[DFT-r2SCAN] Au2Pb (Fm-3m, no. 225): unit-cell volume = 297.2 Å³, number of atoms in the cell = 12
[DFT-HSE06] CsRb2LaF6 (C2/m): unit-cell volume = 497.1 Å³, number of formula units Z = 2